With r2SCAN, we obtain for TaPaIn2O8 [Cmmm] a mean Bader basin volume (In) of 11.7 Å³, a mean Bader basin volume (Pa) of 15.9 Å³, a mean Bader basin volume (Ta) of 9.1 Å³ and a mean Bader basin volume (O) of 13.8 Å³.
Calculations on In5Au2Mg4 [P2/m] with r2SCAN yield a mean Bader basin volume (Mg) of 6.7 Å³, a mean Bader basin volume (Au) of 30.3 Å³ and a mean Bader basin volume (In) of 30.3 Å³.
Calculations on Tl3Pr2TbS6 [C2/m] with r2SCAN+rVV10 yield a mean Bader basin volume (Tl) of 30.3 Å³, a mean Bader basin volume (Pr) of 19.8 Å³, a mean Bader basin volume (Tb) of 16.4 Å³ and a mean Bader basin volume (S) of 30.3 Å³.
With r2SCAN, we obtain for Ba2Ca2Ga3 [C2/m] a mean Bader basin volume (Ba) of 36.6 Å³, a mean Bader basin volume (Ca) of 19.0 Å³ and a mean Bader basin volume (Ga) of 42.1 Å³.
With r2SCAN, we obtain for Cs3HSe2O8 [C2/c] a mean Bader basin volume (Cs) of 35.9 Å³, a mean Bader basin volume (H) of 1.2 Å³, a mean Bader basin volume (Se) of 8.7 Å³ and a mean Bader basin volume (O) of 18.5 Å³.
With r2SCAN, we obtain for Sn5RhBa [P4/mmm] a mean Bader basin volume (Ba) of 24.4 Å³, a mean Bader basin volume (Rh) of 21.3 Å³ and a mean Bader basin volume (Sn) of 27.6 Å³.
With r2SCAN, we obtain for Ti2Si3 [Fmmm] a mean Bader basin volume (Ti) of 10.3 Å³ and a mean Bader basin volume (Si) of 17.5 Å³.
Calculations on Ga4Ir3RhSr2 [P-4m2] with r2SCAN yield a mean Bader basin volume (Sr) of 17.3 Å³, a mean Bader basin volume (Rh) of 20.4 Å³, a mean Bader basin volume (Ir) of 25.8 Å³ and a mean Bader basin volume (Ga) of 14.4 Å³.
With r2SCAN+rVV10, we obtain for C10H8N6Se2Zn [C2/c] a mean Bader basin volume (Zn) of 11.6 Å³, a mean Bader basin volume (C) of 10.8 Å³, a mean Bader basin volume (N) of 16.3 Å³, a mean Bader basin volume (H) of 6.5 Å³ and a mean Bader basin volume (Se) of 38.2 Å³.
With r2SCAN, we obtain for NiCo5Fe2 [I4/mmm] a mean Bader basin volume (Fe) of 10.5 Å³, a mean Bader basin volume (Co) of 11.2 Å³ and a mean Bader basin volume (Ni) of 11.4 Å³.
With r2SCAN+rVV10, we obtain for MgBiNaCl6 [P-31c] a mean Bader basin volume (Na) of 9.5 Å³, a mean Bader basin volume (Bi) of 20.3 Å³, a mean Bader basin volume (Mg) of 5.5 Å³ and a mean Bader basin volume (Cl) of 32.4 Å³.
With r2SCAN, we obtain for Be2MgPuH8 [P-3] a mean Bader basin volume (Pu) of 21.1 Å³, a mean Bader basin volume (Mg) of 5.8 Å³, a mean Bader basin volume (Be) of 2.1 Å³ and a mean Bader basin volume (H) of 10.2 Å³.
Calculations on GaInZn3O6 [Cm] with r2SCAN yield a mean Bader basin volume (Zn) of 10.4 Å³, a mean Bader basin volume (In) of 11.7 Å³, a mean Bader basin volume (Ga) of 8.1 Å³ and a mean Bader basin volume (O) of 13.1 Å³.
With r2SCAN, we obtain for Ga2InTi6 [P42/mnm] a mean Bader basin volume (Ti) of 14.3 Å³, a mean Bader basin volume (In) of 23.6 Å³ and a mean Bader basin volume (Ga) of 22.1 Å³.
Calculations on Pt6NiZr [C2/m] with r2SCAN yield a mean Bader basin volume (Zr) of 11.2 Å³, a mean Bader basin volume (Ni) of 10.5 Å³ and a mean Bader basin volume (Pt) of 16.9 Å³.
Calculations on MnCaGe [P4/nmm] with r2SCAN yield a mean Bader basin volume (Ca) of 15.0 Å³, a mean Bader basin volume (Mn) of 15.3 Å³ and a mean Bader basin volume (Ge) of 33.7 Å³.